Compound, Symmetry, Theory, Result
orthorhombic PdRhVS4, #74, DFT (r2SCAN), "electrons per atom (filled shells, Pd 4d) 8.9; band centre from the Fermi level (filled shells, Pd 4d) -2.89 eV; electrons per atom (filled shells, Rh 4d) 7.8; band centre from the Fermi level (filled shells, Rh 4d) -2.92 eV; electrons per atom (filled shells, V 3d) 3.7; band centre from the Fermi level (filled shells, V 3d) -2.17 eV"
Y3PdIn2Al3, P-62m, DFT (r2SCAN), "electrons per atom (filled shells, In 5p) 2.4; band centre from the Fermi level (filled shells, In 5p) -2.36 eV; electrons per atom (filled shells, Al 3p) 2.3; band centre from the Fermi level (filled shells, Al 3p) -3.03 eV"
trigonal BaSr2O3, #164, DFT (r2SCAN), "electrons per atom (filled shells, Ba 5p) 5.9; band centre from the valence band top (filled shells, Ba 5p) -10.69 eV; electrons per atom (filled shells, O 2p) 5.4; band centre from the valence band top (filled shells, O 2p) -0.68 eV"
NiPdGe2, Pmc21, DFT (r2SCAN), "electrons per atom (filled shells, Ni 3d) 8.9; band centre from the Fermi level (filled shells, Ni 3d) -2.52 eV; electrons per atom (filled shells, Pd 4d) 9.2; band centre from the Fermi level (filled shells, Pd 4d) -4.07 eV; electrons per atom (filled shells, Ge 4s) 1.5; band centre from the Fermi level (filled shells, Ge 4s) -9.07 eV"
tetragonal YBi2O4I, #123, DFT (r2SCAN), "electrons per atom (filled shells, O 2p) 5.0; band centre from the valence band top (filled shells, O 2p) -2.74 eV; electrons per atom (filled shells, I 5p) 5.5; band centre from the valence band top (filled shells, I 5p) -1.50 eV"
hexagonal KLuPo2, #194, r2SCAN+rVV10, "electrons per atom (filled shells, Po 6p) 4.8; band centre from the valence band top (filled shells, Po 6p) -1.98 eV"
ScTlPo2, R-3m, r2SCAN+rVV10, "electrons per atom (filled shells, Po 6p) 4.5; band centre from the Fermi level (filled shells, Po 6p) -3.09 eV"
BaCeTi2O5, P4/mmm, r2SCAN+U, "electrons per atom (filled shells, Ba 5p) 5.9; band centre from the Fermi level (filled shells, Ba 5p) -14.02 eV; electrons per atom (filled shells, Ce 5d) 1.6; band centre from the Fermi level (filled shells, Ce 5d) -4.35 eV; electrons per atom (filled shells, Ce 4f) 1.2; band centre from the Fermi level (filled shells, Ce 4f) -1.13 eV"
orthorhombic ZnScInTe3, #62, r2SCAN+rVV10, "electrons per atom (filled shells, Zn 3d) 10; band centre from the valence band top (filled shells, Zn 3d) -7.56 eV; electrons per atom (filled shells, Sc 3d) 1.7; band centre from the valence band top (filled shells, Sc 3d) -2.55 eV; electrons per atom (filled shells, In 5s) 1.9; band centre from the valence band top (filled shells, In 5s) -3.67 eV"
Cu2GaRuO4, P-3m1, DFT (r2SCAN), "electrons per atom (filled shells, Cu 3d) 9.6; band centre from the valence band top (filled shells, Cu 3d) -2.24 eV; electrons per atom (filled shells, Ga 4s) 0.5; band centre from the valence band top (filled shells, Ga 4s) -8.24 eV; electrons per atom (filled shells, Ga 4p) 0.7; band centre from the valence band top (filled shells, Ga 4p) -6.20 eV"
IrPtZn2, P4/mmm, DFT (r2SCAN), "electrons per atom (filled shells, Ir 5d) 8.5; band centre from the Fermi level (filled shells, Ir 5d) -2.28 eV; electrons per atom (filled shells, Pt 5d) 9.3; band centre from the Fermi level (filled shells, Pt 5d) -3.23 eV; electrons per atom (filled shells, Zn 3d) 10; band centre from the Fermi level (filled shells, Zn 3d) -7.00 eV"
rhombohedral Ba6In5N, #167, DFT (r2SCAN), "electrons per atom (filled shells, N 2p) 4.7; band centre from the Fermi level (filled shells, N 2p) -1.93 eV"